DFT results

Calculations on a film of cubic AlAs(110) on orthorhombic ScAlO₃(100) with r²SCAN+rVV10 yield a work of separation of 0.912 J/m², a shortest distance across of 1.78 Å and an interface dipole of 0.949 eV.